formula; symmetry; system; method; initial-state shift [eV]
Al3TiN4; No. 221; Ti 2p level, reference: titanium, in space group 194; DFT (r2SCAN); 0.87